CuAg2Mg in I4/mmm by vdW-DF3-opt1 → unit cell volume (8 atoms) 125.7 Å³
AlSc7N8 in C2/m by DFT (PBE) → cell volume (32 atoms) 356.4 Å³
RbCrC2O6 in R-3 by r²SCAN+U → volume of the conventional unit cell (hexagonal axes) 384.3 Å³, number of atoms in the cell 30, volume per atom 12.81 Å³
niobium in Fm-3m by PET-OMat-S (machine-learned potential) → volume of the unit cell 75.78 Å³, number of atoms in the cell 4
InNb3 in P6_3/mmc by MS1 → volume of the unit cell (8 atoms) 149.9 Å³
Gd3Nb4O3 in I4/mmm by DFT (r2SCAN) → cell volume V 325.6 Å³, number of formula units Z 2
Al2HfNd in P-3m1 by DFT (r2SCAN) → cell volume (16 atoms) 349.9 Å³
Zn2CoTi3Zr3 in P-62m by DFT (PBE) → unit-cell volume 161.1 Å³, number of atoms in the cell 9
Na5RbAs2 in P3m1 by BEEF-vdW → unit-cell volume 240.9 Å³, number of formula units Z 1
PdLi2S2 in Cmc2_1 by DFT (r2SCAN) → unit cell volume 341.6 Å³, number of atoms in the cell 20, volume per atom 17.08 Å³
NiPtIrTa in Pmmm by DFT (LDA) → volume of the unit cell (4 atoms) 55.59 Å³
Rb3FrS2 in P-4m2 by r²SCAN+rVV10 → volume of the conventional unit cell 242.4 Å³, number of atoms in the cell 6, volume per atom 40.40 Å³
Ga4CdMgS8 in P-4 by DFT (r2SCAN) → cell volume 315.7 Å³, number of formula units Z 1, volume per atom 22.55 Å³
CuIrBa2 in R3m by DFT (PBEsol) → unit cell volume (hexagonal axes, 12 atoms) 401.2 Å³, volume per atom 33.43 Å³
Al4GaP2N3 in C2 by DFT (PBEsol) → conventional cell volume (Z = 2) 276.3 Å³
SnGePb8 in Imm2 by PET-OMat-S (machine-learned potential) → cell volume V 812.3 Å³, number of formula units Z 2, volume per atom 40.62 Å³
AlGaN2 in Pmmn by vdW-DF-C09 → unit cell volume 72.47 Å³, number of formula units Z 2, volume per atom 9.058 Å³
W3TaB4 in Pmm2 by DFT (r2SCAN) → unit cell volume (8 atoms) 84.40 Å³, volume per atom 10.55 Å³
CuAg2Li3 in Amm2 by hybrid DFT (HSE06) → unit cell volume (12 atoms) 188.5 Å³
Nb3Ge5 in P3_1 by DFT (r2SCAN) → unit cell volume 1179 Å³, number of atoms in the cell 72
MnV3 in Cmmm by DFT (r2SCAN) → conventional cell volume (Z = 2) 99.45 Å³
Ru4RhHf5 in P4/mmm by PET-OMat-S (machine-learned potential) → volume of the conventional unit cell (10 atoms) 171.2 Å³, volume per atom 17.12 Å³
klockmannite copper(II) selenide by r²SCAN-L → cell volume V (Z = 6) 242.9 Å³, volume per atom 20.24 Å³
HfSi7C8 in Pm by GFN1-xTB (tight binding) → unit cell volume 189.6 Å³, number of atoms in the cell 16